Crystal, Symmetry, System, Method, Calculated E_g [eV]
LiSr2AgH6, Fm-3m, -, hybrid DFT (HSE06), 1.5
Cs2RbLuF6, Fm-3m, -, hybrid DFT (HSE06), 8.1
U2KO6, "P2_12_12_1, #19", -, r2SCAN+U, 1.5
Mn4CsAs3, "P4/mmm, #123", -, DFT-PBE, 0.0
BaAlGeH, P3m1, -, HSE03, 1.1
SrO3, "Aea2, #41", -, DFT (r2SCAN), 2.9
Zn2CdPBr3, "Pm, #6", -, DD-RSH-CAM with spin-orbit coupling, 3.4
Rb2SrO4, "I-42d, #122", -, hybrid DFT (HSE06), 4.1
B2 YAu, Pm-3m, -, DFT-PBE, 0.0
TaMoS4, Pm, -, DFT (r2SCAN), 0.0
GaCo2Ti, "P4/mmm, #123", in the TiCo2Al lattice, DFT-PBEsol, 0.0
BaPdBi, P63/mmc, -, DFT (r2SCAN), 0.0